Calculated properties

| Formula | Symmetry | Theory | Remark | Result |
|---|---|---|---|---|
| hexagonal Co3N | - | PBEsol | - | cell volume 73.79 Å³; number of formula units Z 2 |
| Ca3Zn4ON4 | No. 166 | r2SCAN | - | cell volume (hexagonal axes) 450.7 Å³; number of atoms in the cell 36; volume per atom 12.52 Å³ |
| Rh4PdAl5 | No. 123 | r2SCAN | - | cell volume 134.3 Å³; number of atoms in the cell 10 |
| CsSb2Se4 | No. 2 | r2SCAN | - | cell volume (14 atoms) 461.3 Å³ |
| La2Ga3C | No. 44 | r2SCAN | - | cell volume (12 atoms) 247.7 Å³; volume per atom 20.64 Å³ |
| Ca8AgAl2 | No. 71 | r2SCAN | - | cell volume 700.0 Å³; number of formula units Z 2 |
| HfZrN | No. 10 | HSE06 | - | cell volume 95.40 Å³; number of formula units Z 2; volume per atom 15.90 Å³ |
| SiAsTe3 | No. 148 | r²SCAN+rVV10 | - | cell volume (hexagonal axes) 891.9 Å³; number of atoms in the cell 30; volume per atom 29.73 Å³ |
| RaCuFeCmO5 | P4mm | r²SCAN+U | - | cell volume (9 atoms) 122.7 Å³; volume per atom 13.63 Å³ |
| AlO | No. 71 | PBEsol | - | cell volume 100.3 Å³; number of atoms in the cell 8 |
| NaPbCl3 | No. 6 | SevenNet-0 (machine-learned potential) | - | cell volume 175.1 Å³; number of atoms in the cell 5 |
| Sc2W3O12 | P2/c | r2SCAN | - | cell volume (34 atoms) 409.7 Å³; volume per atom 12.05 Å³ |
| La2O2BrI | P4mm | PBEsol | doubtful: it relaxed to a cell whose proportions differ from the given one's by over 8% | cell volume 141.2 Å³; number of formula units Z 1 |
| FeB-type HfSi | Pnma | MACE-MPA-0 (machine-learned potential) | - | cell volume (Z = 4) 136.2 Å³ |
| FeNi7 | No. 225 | HSE06 | doubtful: the cell isn't fully relaxed | cell volume 354.9 Å³; number of atoms in the cell 32 |
| full-Heusler ScPd2Sn | - | r²SCAN+SOC | - | cell volume (Z = 4) 279.5 Å³; volume per atom 17.47 Å³ |
| Fe | No. 225 | CHGNet 0.3.0 (machine-learned potential) | - | cell volume (4 atoms) 42.72 Å³ |
| LuTaO4 | No. 115 | PET-OMAD-S (machine-learned potential) | - | cell volume 66.52 Å³; number of atoms in the cell 6 |
| NbPt6Sn | No. 123 | r2SCAN | - | cell volume 128.3 Å³; number of atoms in the cell 8 |
| Sc4Se3Te3 | No. 8 | PBE+D3(BJ) | - | cell volume 469.6 Å³; number of formula units Z 2 |
| Ba2AuSb | No. 166 | PBEsol | - | cell volume (hexagonal axes, 12 atoms) 399.4 Å³; volume per atom 33.28 Å³ |
| Sr3Ta2O8 | R-3m | HSE06 | - | cell volume (hexagonal axes) 619.3 Å³; number of atoms in the cell 39; volume per atom 15.88 Å³ |
| CaWN2 | No. 194 | r2SCAN | - | cell volume 89.68 Å³; number of atoms in the cell 8; volume per atom 11.21 Å³ |
| Co2CuSn4 | No. 166 | MACE-MPA-0 (machine-learned potential) | - | cell volume (hexagonal axes) 396.6 Å³; number of formula units Z 3; volume per atom 18.89 Å³ |